Simulation summary

Al2Zn3La3 in Cmcm; DFT-r2SCAN; real permittivity ε′ at 633 nm: -3.0; absorptive part ε_2 of the complex permittivity for 633 nm light: 26
PuBaF5 in P4/mmm; DFT-HSE06; calculated direct gap E_g^dir: 3.67 eV
CoZrP(001) in Pnma, outermost layer Co, subsurface P; DFT-r2SCAN; outward relaxation of surface Co atoms relative to the slab center: -0.34 angstrom
CuScO2 (11-20) [P63/mmc]/BaHfN2 (001) [P4/nmm] interface; r²SCAN+rVV10; work of interfacial separation: 1.66 J/m^2; shortest film–substrate distance: 1.94 angstrom; interfacial dipole shift: 1.98 eV
In2CaO4 in Fd-3m; DFT-HSE06; cell volume per atom: 14 Å³/atom
TlAu18Al17S36 in P-3m1; B3LYP; total magnetic moment per atom: 0.0 Bohr magnetons per atom
NpCl6 in R-3; r²SCAN+rVV10; hole effective mass in the ab plane: 3.4 m0
Cr2HgSe4 in Fd-3m; r²SCAN with spin–orbit coupling; orbital contribution to the Cr magnetic moment with spins oriented along the a axis: -0.008 μB; orbital contribution to the Se magnetic moment with spins oriented along the a axis: 0.002 μB